First-principles data

tetragonal TiCrN₂ (P4/mmm, no. 123)
functional: r²SCAN
conventional cell volume (Z = 1): 37.11 Å³
volume per atom: 9.277 Å³

tetragonal LaB₁₂Sn (P4/mmm, no. 123)
functional: MACE-MPA-0 (machine-learned potential)
conventional cell volume (14 atoms): 145.6 Å³

orthorhombic NaSCN (Pnma, no. 62)
functional: r²SCAN+rVV10
conventional cell volume: 289.9 Å³
number of formula units Z: 4

monoclinic Na₂N₃F (C2/m, no. 12)
functional: r²SCAN
conventional cell volume (Z = 2): 155.5 Å³

ZnTiO3 (R-3c)
functional: PBEsol
conventional cell volume (hexagonal axes): 305.2 Å³
number of formula units Z: 6
volume per atom: 10.17 Å³

tetragonal ZrHfGe₂O₈ (I4̄, no. 82)
functional: MACE-MPA-0 (machine-learned potential)
conventional cell volume: 257.2 Å³
number of formula units Z: 2
volume per atom: 10.71 Å³

PtSbTe3 (R-3m)
functional: r²SCAN+D4
conventional cell volume (hexagonal axes): 823.8 Å³
number of formula units Z: 6

orthorhombic Al₄S₄TeSe (Imm2, no. 44)
functional: r²SCAN
conventional cell volume: 503.5 Å³
number of formula units Z: 2

rhombohedral ordered Hf₀.₅Ti₀.₅Si (R3̄m, no. 166)
functional: PBE
conventional cell volume (hexagonal axes): 213.3 Å³
number of atoms in the cell: 12
volume per atom: 17.78 Å³

Al4SnAs2Se (I-42m)
functional: PBEsol
remark: doubtful: two programs disagree under PBEsol
conventional cell volume: 395.0 Å³
number of atoms in the cell: 16

cubic SnPbSr₂O₆ (Fm3̄m, no. 225)
functional: PBE
conventional cell volume: 587.3 Å³
number of atoms in the cell: 40

fluorite CdF2 (Fm-3m)
functional: PBEsol
conventional cell volume: 155.4 Å³
number of atoms in the cell: 12

monoclinic ordered Sn₀.₃₇₅Ge₀.₆₂₅ (Pm, no. 6)
functional: r²SCAN
conventional cell volume (16 atoms): 437.1 Å³
volume per atom: 27.32 Å³

Ga2PAs (Pca21)
functional: PET-OMat-S (machine-learned potential)
conventional cell volume (16 atoms): 328.3 Å³

Ga4AlAs3Sb2 (Imm2)
functional: SevenNet-0+D3(BJ) (machine-learned potential)
conventional cell volume: 499.2 Å³
number of formula units Z: 2

monoclinic Ga₂Al₂InSb₅ (Cc, no. 9)
functional: HSE06
conventional cell volume: 1208 Å³
number of formula units Z: 4

rhombohedral In₂TeBr (R3̄m, no. 166)
functional: r²SCAN
conventional cell volume (hexagonal axes, 12 atoms): 390.7 Å³
volume per atom: 32.56 Å³

tetragonal Ti₄La₄K₂O₁₅ (P4/mmm, no. 123)
functional: r²SCAN
conventional cell volume (25 atoms): 352.5 Å³

monoclinic Zn₂CdMg₂PbSe₆ (Cm, no. 8)
functional: PBEsol
conventional cell volume (Z = 2): 618.2 Å³

BaCu2P2 (P4/nmm)
functional: HSE06
conventional cell volume (Z = 2): 182.3 Å³

orthorhombic Sb₄S₃Se₃ (Pmc2₁, no. 26)
functional: rev-vdW-DF2
conventional cell volume: 510.7 Å³
number of formula units Z: 2
volume per atom: 25.54 Å³

rhombohedral ordered Ge₀.₇₅Si₀.₂₅ (R3̄m, no. 166)
functional: PBEsol
conventional cell volume (hexagonal axes): 528.6 Å³
number of atoms in the cell: 24
volume per atom: 22.02 Å³

GaScAl2O6 (R3)
functional: PBEsol
conventional cell volume (hexagonal axes): 287.6 Å³
number of atoms in the cell: 30

tetragonal Co₄WMoTi₆ (I4/mmm, no. 139)
functional: HSE06
conventional cell volume: 332.0 Å³
number of atoms in the cell: 24

cubic AlNiCoTi (F4̄3m, no. 216)
functional: r²SCAN
conventional cell volume (16 atoms): 200.8 Å³

tetragonal Be₄Ni₃Fe (P4/mmm, no. 123)
functional: r²SCAN
conventional cell volume (Z = 1): 70.24 Å³
volume per atom: 8.780 Å³

monoclinic ordered Ge₀.₅Si₀.₅O₂ (C2, no. 5)
functional: PBEsol
conventional cell volume (24 atoms): 378.3 Å³

trigonal Al₃SbAs₂ (P3m1, no. 156)
functional: r²SCAN
conventional cell volume (6 atoms): 150.0 Å³
volume per atom: 25.01 Å³

tetragonal Al₃Ta (P4/mmm, no. 123)
functional: PET-OMat-S (machine-learned potential)
conventional cell volume (Z = 1): 67.05 Å³

trigonal MgPb₂Br₆ (P3̄m1, no. 164)
functional: PET-OMAD-S (machine-learned potential)
conventional cell volume: 269.9 Å³
number of formula units Z: 1

FrTl2NbSe2S2 (Fmm2)
functional: r²SCAN+D3(BJ)-ATM
conventional cell volume: 1050 Å³
number of formula units Z: 4
volume per atom: 32.81 Å³

rhombohedral Cu₄CaP₂ (R3̄m, no. 166)
functional: HSE06
conventional cell volume (hexagonal axes): 316.4 Å³
number of atoms in the cell: 21